At the derived from the RPA on the spins' coupling (on r²SCAN+U's orbitals) level, FeTi2O5 in #63 shows an EFM − E_AFM for the lowest antiparallel configuration (RPA) of 14 meV per magnetic atom.